nickel(II) selenide in P-3m1; r2SCAN+rVV10; net magnetic moment 0.0 μB per atom
GdIn in P4/mmm; r²SCAN; net magnetic moment 0.0 μB per atom
Fe5Co2Pt in R3m, ε_biax = +1.5% in the (0001) plane; HSE06; net magnetic moment 2.5 μB per atom
MnRu2Bi in Immm; HSE06; net magnetic moment 1.1 μB per atom
Cu3Co9O16 in C222; r2SCAN+U; net magnetic moment 0.0 μB per atom
TiVSb in Pmmn; r²SCAN; net magnetic moment 0.0 μB per atom
Ti3W2Pt2C4 in R-3m; r²SCAN; net magnetic moment 0.0 μB per atom
VCrB4 in Pmma, on the lattice of VWB4; PBEsol; net magnetic moment 0.2 μB per atom